DFT results

| Formula | Symmetry | System | experiment | Functional | Result |
|---|---|---|---|---|---|
| TlAlTe<sub>2</sub> | I4/mcm | - | - | r²SCAN+rVV10 shifted to the HSE06 gap | refractive index extrapolated to infinite wavelength 3.14; ion-clamped dielectric constant 9.84; refractive index at 589 nm 3.76; long-wavelength birefringence 0.060; birefringence Δn at 589 nm 0.082; direct absorption onset at α = 1 μm⁻¹ 1.54 eV |
| Mg2Co3Ga | P63/mmc | - | - | r2SCAN | incompressibility 117 GPa |
| half-Heusler TiPtGe | F-43m | interstitial H, in the growth that favours it most | - | r²SCAN with HSE06 band edges | defect formation energy at mid-gap 1.89 eV |
| cubic CdTe | - | - | C44 = 20.95 GPa (zincblende) | PBEsol | elastic constant C<sub>33</sub> 52.7 GPa; elastic constant C<sub>44</sub> 19.8 GPa; elastic constant C<sub>66</sub> 19.8 GPa |